First-principles data

formula; space group; theory; result
ZrHf3; P-6m2; PET-OMat-S (machine-learned potential); "cell volume 90.59 Å³; number of formula units Z 1; volume per atom 22.65 Å³"
CsCl-type CuPd; -; SevenNet-0 (machine-learned potential); "unit cell volume (2 atoms) 27.42 Å³; volume per atom 13.71 Å³"
SnGe2O3; P4/mmm; PBEsol; "cell volume V (12 atoms) 160.2 Å³; volume per atom 13.35 Å³"
SnCd4Ge3As8; C2; PET-MAD-S 1.6 (machine-learned potential); "unit cell volume 833.0 Å³; number of formula units Z 2; volume per atom 26.03 Å³"